Computed values

Crystal & Space group & Theory & Result \\
\hline
rhombohedral Ga₇P₆Sb & R3m, no. 160 & r²SCAN & unit-cell volume (hexagonal axes, Z = 3) 897.6 Å³; volume per atom 21.37 Å³ \\
tetragonal CrHfF₆ & I4/mmm, no. 139 & r²SCAN & unit-cell volume 275.8 Å³; number of formula units Z 2 \\
tetragonal MgGaP & P4/nmm, no. 129 & MS-B86bl & conventional cell volume (6 atoms) 117.7 Å³ \\
monoclinic BaAg₂TiF₈ & P2/m, no. 10 & r²SCAN & volume of the conventional unit cell 188.5 Å³; number of atoms in the cell 12 \\
elpasolite cesium sodium indium chloride & - & GGA-PBEsol & unit-cell volume (40 atoms) 1157 Å³; volume per atom 28.92 Å³ \\
tetragonal W₂Au & I4/mmm, no. 139 & r²SCAN & unit cell volume (Z = 2) 97.86 Å³ \\
monoclinic Sc₃₁SbO₃₂(O₂)₁₆ & Cm, no. 8 & r²SCAN & unit-cell volume (Z = 2) 2041 Å³ \\
α-aluminium oxide & R3̄c, no. 167 & r²SCAN & volume of the conventional unit cell (hexagonal axes) 255.0 Å³; number of formula units Z 6 \\
brucite H2MgO2 & P-3m1 & rVV10 & cell volume (Z = 1) 40.55 Å³ \\
monoclinic InGa₅P₂As₄ & Pm, no. 6 & GGA-PBEsol & unit-cell volume 271.5 Å³; number of atoms in the cell 12 \\
trigonal TlInCl₃ & P3̄, no. 147 & r²SCAN+rVV10 & volume of the unit cell 594.6 Å³; number of atoms in the cell 20; volume per atom 29.73 Å³ \\
trigonal Sr₄Ni₃O₉ & P321, no. 150 & r²SCAN & unit cell volume (Z = 3) 600.0 Å³; volume per atom 12.50 Å³ \\